Calculated properties

Task: estimate the DFT-r2SCAN result for ZnMg16Ba2 [R3m, no. 160].
Answer: cell volume V (hexagonal axes) 1486 Å³ and number of atoms in the cell 57

Task: estimate the LDA+U result for ilmenite-type ZnTiO3 [R-3].
Answer: cell volume V (hexagonal axes, Z = 6) 302.0 Å³